First-principles data

- Cd(10-10)/single-layer WSi2N4 contact: r2SCAN+rVV10 shift of the vacuum level caused by the 2D overlayer -0.367 eV